[r2SCAN+rVV10] hexagonal NbCuAu3As3 (space group #187): unit cell volume = 144.8 Å³, number of formula units Z = 1
[DFT-PBEsol] trigonal LaY2NO2 (space group #164): unit cell volume = 88.05 Å³, number of atoms in the cell = 6
[AM05] w-aluminum nitride: unit cell volume = 41.80 Å³, number of atoms in the cell = 4
[DFT-PBEsol] LaAu (space group Pm-3m): unit cell volume = 51.19 Å³, number of formula units Z = 1
[r2SCAN+U+rVV10] monoclinic V3OF11 (space group #7): unit cell volume (Z = 2) = 363.0 Å³
[DFT-r2SCAN] hexagonal TbCuAl (space group #189): unit cell volume (9 atoms) = 171.1 Å³, volume per atom = 19.01 Å³
[DFT-r2SCAN] tetragonal MoNb2Ru3 (space group #123): unit cell volume (6 atoms) = 92.47 Å³
[DFT-HSE06] tetragonal lutetium tellurate (Lu2TeO6) (space group #136): unit cell volume = 235.1 Å³, number of atoms in the cell = 18
[r2SCAN+rVV10] monoclinic RbLiYI5 (space group #15): unit cell volume (Z = 4) = 1349 Å³
[SevenNet-l3i5 (machine-learned potential)] trigonal Ba3CaHf2S8 (space group #164): unit cell volume = 423.0 Å³, number of formula units Z = 1
[r2SCAN+rVV10] tetragonal Tl2HgGeSe4 (space group #121): unit cell volume = 432.6 Å³, number of atoms in the cell = 16
[r2SCAN+rVV10] PtAuSe3 (space group P2/m): unit cell volume = 253.8 Å³, number of atoms in the cell = 10
[r2SCAN-L] trigonal AlGa3N2P2 (space group #156): unit cell volume = 125.7 Å³, number of atoms in the cell = 8, volume per atom = 15.71 Å³
[DFT-PBEsol] In3AlN3P (space group P3m1): unit cell volume (Z = 1) = 131.9 Å³
[DFT-PBEsol] tetragonal lithium metathioborate (LiBS2) (space group #122): unit cell volume (16 atoms) = 231.5 Å³
[DFT (LDA)] Ba2PdO3 (space group Immm): unit cell volume = 199.8 Å³, number of atoms in the cell = 12
[DFT-PBE] monoclinic LuGaO3 (space group #12): unit cell volume = 246.5 Å³, number of formula units Z = 4
[DFT-PBEsol] trigonal BaSr2Mn3O9 (space group #164) (remark: not the ground state): unit cell volume = 167.4 Å³, number of atoms in the cell = 15
[DFT-r2SCAN] tetragonal La2Ir4PdAs3 (space group #115): unit cell volume = 187.1 Å³, number of atoms in the cell = 10
[DFT-HSE06] rhombohedral CsSbTe2 (space group #160): unit cell volume (hexagonal axes) = 472.3 Å³, number of formula units Z = 3
[DFT-PBEsol] orthorhombic HFeO2 (space group #63) (remark: not the ground state; doubtful: the cell's symmetry or starting geometry may have kept it from a lower structure): unit cell volume (16 atoms) = 130.7 Å³
[PET-MAD-S 1.6 (machine-learned potential)] orthorhombic CaAgAu3P2 (space group #38): unit cell volume (28 atoms) = 532.6 Å³
[DFT (LDA)] hexagonal Re3Co (space group #194): unit cell volume = 105.2 Å³, number of formula units Z = 2
[DFT-r2SCAN] orthorhombic Pb8O3(B2O5)(BO3)2 (space group #41): unit cell volume (Z = 4) = 1700 Å³